{"formula": "Rb2Si4O9", "sg": "P63/m", "case": "free holes", "xc": "HSE06 + SOC", "highest power factor over relaxation time (300 K) [×10¹⁰ W/(m K² s)]": 15, "highest power factor over relaxation time (600 K) [×10¹⁰ W/(m K² s)]": 28, "highest power factor over relaxation time (900 K) [×10¹⁰ W/(m K² s)]": 31}
{"formula": "La(SeO3)F", "sg": "P21/m", "case": "electron transport", "xc": "r2SCAN + SOC", "highest power factor over relaxation time (300 K) [×10¹⁰ W/(m K² s)]": 12, "highest power factor over relaxation time (600 K) [×10¹⁰ W/(m K² s)]": 23, "highest power factor over relaxation time (900 K) [×10¹⁰ W/(m K² s)]": 28}
{"formula": "tribarium tungstate", "sg": "Fm-3m", "case": "free holes", "xc": "HSE06 + SOC", "highest power factor over relaxation time (300 K) [×10¹⁰ W/(m K² s)]": 47, "highest power factor over relaxation time (600 K) [×10¹⁰ W/(m K² s)]": 64, "highest power factor over relaxation time (900 K) [×10¹⁰ W/(m K² s)]": 69}
{"formula": "Ag2CdO4", "sg": "I41/amd", "case": "free holes", "xc": "r2SCAN + SOC", "remark": "The undoped crystal's own electrons and holes change the coefficient by 10 μV/K or more up to 10¹⁸ per cm³ at 600 K and up to 10²⁰ at 900 K, and the second set's often at heavier doping and lower temperature too. Those values, of which some even have their sign reversed, hang on the gap, and on giving electrons and holes the same relaxation time. r2SCAN usually makes a gap too narrow. HSE06 gives these bands a gap of 1.99 eV", "highest power factor over relaxation time (300 K) [×10¹⁰ W/(m K² s)]": 30, "highest power factor over relaxation time (600 K) [×10¹⁰ W/(m K² s)]": 54, "highest power factor over relaxation time (900 K) [×10¹⁰ W/(m K² s)]": 63}
{"formula": "rhombohedral perovskite mercury titanate", "sg": "R-3c", "case": "free holes", "xc": "r2SCAN + SOC", "highest power factor over relaxation time (with a coefficient of at least 100 microvolt per K, 300 K) [×10¹⁰ W/(m K² s)]": 9.8}
{"formula": "BT2", "sg": "C2", "case": "electron transport", "xc": "r2SCAN + SOC", "highest power factor over relaxation time (300 K) [×10¹⁰ W/(m K² s)]": 5.1, "highest power factor over relaxation time (600 K) [×10¹⁰ W/(m K² s)]": 12, "highest power factor over relaxation time (900 K) [×10¹⁰ W/(m K² s)]": 19}
{"formula": "SnSiF6", "sg": "Fm-3m", "case": "electrons", "xc": "r2SCAN + SOC", "highest power factor over relaxation time (300 K) [×10¹⁰ W/(m K² s)]": 15, "highest power factor over relaxation time (600 K) [×10¹⁰ W/(m K² s)]": 36, "highest power factor over relaxation time (900 K) [×10¹⁰ W/(m K² s)]": 51}
{"formula": "hafnium(IV) oxide", "sg": "Pbca", "case": "electron transport", "xc": "r2SCAN + SOC", "highest power factor over relaxation time (300 K) [×10¹⁰ W/(m K² s)]": 5.1, "highest power factor over relaxation time (600 K) [×10¹⁰ W/(m K² s)]": 14}
{"formula": "ordered Ba1.5Sr0.5Sn", "sg": "Ibam", "case": "free holes", "xc": "r2SCAN + SOC", "remark": "The undoped crystal's own electrons and holes change the coefficient by 10 μV/K or more up to 10¹⁸ per cm³ at 300 K, up to 10¹⁹ at 600 K and up to 10²⁰ at 900 K, and the second set's often at heavier doping and lower temperature too. Those values hang on the gap, and on giving electrons and holes the same relaxation time. r2SCAN usually makes a gap too narrow", "highest power factor over relaxation time (300 K) [×10¹⁰ W/(m K² s)]": 4.2, "highest power factor over relaxation time (600 K) [×10¹⁰ W/(m K² s)]": 13, "highest power factor over relaxation time (900 K) [×10¹⁰ W/(m K² s)]": 21}
{"formula": "SrBiGaO5", "sg": "C2/c", "case": "free holes", "xc": "HSE06 + SOC", "highest power factor over relaxation time (300 K) [×10¹⁰ W/(m K² s)]": 13, "highest power factor over relaxation time (600 K) [×10¹⁰ W/(m K² s)]": 18, "highest power factor over relaxation time (900 K) [×10¹⁰ W/(m K² s)]": 22}
{"formula": "Na3Sn2ClF6", "sg": "R-3c", "case": "free holes", "xc": "r2SCAN + SOC", "highest power factor over relaxation time (300 K) [×10¹⁰ W/(m K² s)]": 27, "highest power factor over relaxation time (600 K) [×10¹⁰ W/(m K² s)]": 47, "highest power factor over relaxation time (900 K) [×10¹⁰ W/(m K² s)]": 57}
{"formula": "AsTeSe2", "sg": "P1", "case": "electron transport", "xc": "r2SCAN + SOC", "remark": "The undoped crystal's own electrons and holes change the coefficient by 10 μV/K or more up to 10¹⁸ per cm³ at 900 K, and the second set's often at heavier doping and lower temperature too. Those values hang on the gap, and on giving electrons and holes the same relaxation time. r2SCAN usually makes a gap too narrow. HSE06 gives these bands a gap of 1.35 eV", "highest power factor over relaxation time (300 K) [×10¹⁰ W/(m K² s)]": 7.8, "highest power factor over relaxation time (600 K) [×10¹⁰ W/(m K² s)]": 23, "highest power factor over relaxation time (900 K) [×10¹⁰ W/(m K² s)]": 39}
{"formula": "beta-magnesium silver antimonide", "case": "electron transport", "xc": "r2SCAN + SOC", "remark": "The undoped crystal's own electrons and holes change the coefficient by 10 μV/K or more up to 10²¹ per cm³ at 300 K, up to 10²¹ at 600 K and up to 10²¹ at 900 K, and the second set's often at heavier doping and lower temperature too. Those values, of which some even have their sign reversed, hang on the overlap, and on giving electrons and holes the same relaxation time. r2SCAN can close a real gap. HSE06 gives these bands no gap", "highest power factor over relaxation time (300 K) [×10¹⁰ W/(m K² s)]": 0.64, "highest power factor over relaxation time (600 K) [×10¹⁰ W/(m K² s)]": 3.3, "highest power factor over relaxation time (900 K) [×10¹⁰ W/(m K² s)]": 7.8}
{"formula": "Ba2LuSbO6", "sg": "Fm-3m", "case": "electron transport", "xc": "r2SCAN + SOC", "highest power factor over relaxation time (300 K) [×10¹⁰ W/(m K² s)]": 2.5, "highest power factor over relaxation time (600 K) [×10¹⁰ W/(m K² s)]": 9.7, "highest power factor over relaxation time (900 K) [×10¹⁰ W/(m K² s)]": 23}
{"formula": "MgSnP2", "sg": "I-42d", "case": "holes", "xc": "r2SCAN + SOC", "highest power factor over relaxation time (with a coefficient of at least 100 microvolt per K, 300 K) [×10¹⁰ W/(m K² s)]": 16}
{"formula": "monoclinic diarsenic tritelluride", "case": "free holes", "xc": "r2SCAN + SOC", "remark": "The undoped crystal's own electrons and holes change the coefficient by 10 μV/K or more up to 10¹⁹ per cm³ at 600 K and up to 10²⁰ at 900 K, and the second set's often at heavier doping and lower temperature too. Those values, of which some even have their sign reversed, hang on the gap, and on giving electrons and holes the same relaxation time. r2SCAN usually makes a gap too narrow. HSE06 gives these bands a gap of 0.58 eV", "highest power factor over relaxation time (with a coefficient of at least 100 microvolt per K, 300 K) [×10¹⁰ W/(m K² s)]": 12}
{"formula": "MgAl2Te3Se", "sg": "P1", "case": "electron transport", "xc": "HSE06 + SOC", "highest power factor over relaxation time (300 K) [×10¹⁰ W/(m K² s)]": 12, "highest power factor over relaxation time (600 K) [×10¹⁰ W/(m K² s)]": 37, "highest power factor over relaxation time (900 K) [×10¹⁰ W/(m K² s)]": 66}
{"formula": "calcium diamide", "sg": "P21/c", "case": "electron transport", "xc": "HSE06 + SOC", "highest power factor over relaxation time (300 K) [×10¹⁰ W/(m K² s)]": 2.8, "highest power factor over relaxation time (600 K) [×10¹⁰ W/(m K² s)]": 7.9, "highest power factor over relaxation time (900 K) [×10¹⁰ W/(m K² s)]": 14}
{"formula": "SrSnSiO5", "sg": "C2/c", "case": "holes", "xc": "r2SCAN + SOC", "highest power factor over relaxation time (300 K) [×10¹⁰ W/(m K² s)]": 14, "highest power factor over relaxation time (600 K) [×10¹⁰ W/(m K² s)]": 22, "highest power factor over relaxation time (900 K) [×10¹⁰ W/(m K² s)]": 24}
{"formula": "Zn2TeSe", "sg": "Cm", "case": "holes", "xc": "HSE06 + SOC", "highest power factor over relaxation time (300 K) [×10¹⁰ W/(m K² s)]": 5.7, "highest power factor over relaxation time (600 K) [×10¹⁰ W/(m K² s)]": 19, "highest power factor over relaxation time (900 K) [×10¹⁰ W/(m K² s)]": 33}
{"formula": "KP", "sg": "P212121", "case": "holes", "xc": "r2SCAN + SOC", "highest power factor over relaxation time (300 K) [×10¹⁰ W/(m K² s)]": 8.5, "highest power factor over relaxation time (600 K) [×10¹⁰ W/(m K² s)]": 23, "highest power factor over relaxation time (900 K) [×10¹⁰ W/(m K² s)]": 43}
{"formula": "Ca2ZnO3", "sg": "Cmc21", "case": "free holes", "xc": "HSE06 + SOC", "highest power factor over relaxation time (300 K) [×10¹⁰ W/(m K² s)]": 35, "highest power factor over relaxation time (600 K) [×10¹⁰ W/(m K² s)]": 42, "highest power factor over relaxation time (900 K) [×10¹⁰ W/(m K² s)]": 46}
{"formula": "Mg3SeS2", "sg": "Cc", "case": "free holes", "xc": "HSE06 + SOC", "highest power factor over relaxation time (300 K) [×10¹⁰ W/(m K² s)]": 12, "highest power factor over relaxation time (600 K) [×10¹⁰ W/(m K² s)]": 24, "highest power factor over relaxation time (900 K) [×10¹⁰ W/(m K² s)]": 30}
{"formula": "Zn3TeS2", "sg": "Cc", "case": "holes", "xc": "HSE06 + SOC", "highest power factor over relaxation time (300 K) [×10¹⁰ W/(m K² s)]": 7.0, "highest power factor over relaxation time (600 K) [×10¹⁰ W/(m K² s)]": 19, "highest power factor over relaxation time (900 K) [×10¹⁰ W/(m K² s)]": 30}